First-principles data

| Formula | Symmetry | System | Functional | Frequency below which phonons contribute 50% of κ_L [1/cm] | Frequency below which phonons contribute 90% of κ_L [1/cm] |
|---|---|---|---|---|---|
| TmTaO4 (thulium tantalate) | P2/c, #13 | at 300 K | DFT (r2SCAN) | 67 | 310 |
| Ca2NbWO6 | P21/c | at 300 K | r2SCAN+U | 71 | 191 |